First-principles data

Calculations on Ba3NiRu2Ir3Sb5As (P1, no. 1) with r2SCAN+rVV10 yield a density of states N(E) averaged over approximately EF ± 0.4 eV of 0.562 states/eV per atom. With HSE06 + spin-orbit coupling, we obtain for Ca3BN3 (P4/mmm) an intrinsic carrier concentration ni at T = 900 K of 2.4e+16 per cm³. With r2SCAN meta-GGA, we obtain for Ti8Co15Si8 (F-43m, no. 216) a largest site-resolved magnetic moment of 1.21 μB, a saturation magnetic polarisation Js of 0.41 T, a Fermi-level spin polarization magnitude of 100 % and a min(E_non-FM) − EFM of 63 meV per magnetic atom. With r2SCAN meta-GGA, we obtain for NaNiPu2S4 (Cmcm, no. 63) a heat of formation of -1.66 eV/atom.